TaIr5Ga4 (space group P4/mmm)
functional: r²SCAN
absorptive part of the interband relative permittivity at 0.5 eV: 40
absorptive part of the interband relative permittivity at 0.75 eV: 25
absorptive part of the interband relative permittivity at 1 eV: 20
absorptive part of the interband relative permittivity at 1.25 eV: 21
absorptive part of the interband relative permittivity at 1.5 eV: 24
absorptive part of the interband relative permittivity at 2 eV: 15